Formula  Space group  System  Functional  Result
Ta2Al5Ge5  Cmcm  -  r²SCAN  states at the Fermi level per eV per atom of its element (Ta 5d) 0.26; states at the Fermi level per eV per atom of its element (Al 3p) 0.10; states at the Fermi level per eV per atom of its element (Ge 4s) 0.029; states at the Fermi level per eV per atom of its element (Ge 4p) 0.16
SrIrInGa  R3m  -  r²SCAN  reflectance (450 nm) 55 %; reflectance (550 nm) 56 %; reflectance (633 nm) 58 %; reflectance (650 nm) 57 %
Al4Zn4Ba3  #217  -  r²SCAN  states at the Fermi level 0.52 per eV per atom
AuPS4  P-1  (101) surface  r2SCAN+rVV10  surface energy 0.12 J/m²
SnIn2Ag5  #139  -  r²SCAN  mean Bader charge (Ag) -0.16 e; mean Bader charge (In) 0.31 e; mean Bader charge (Sn) 0.20 e
C12H12BBrCdN8  P4/n  -  r2SCAN+rVV10  energy above hull 166 meV/atom; cohesive energy 4.95 eV/atom; density 2.12 g/cm³
ScHf2N3  P-3m1  -  r²SCAN  states at Fermi level with spin-orbit coupling 0.25 per eV per atom; cohesive energy with spin-orbit coupling 7.10 eV/atom
NpNiAgO6  #163  -  r2SCAN+U  calculated band gap with spin-orbit coupling 0.00 eV